Crystal; Symmetry; Method; Energy of formation [eV per atom]
FrNa3Li12Ge4O16; I4/m; DFT (r2SCAN); -2.1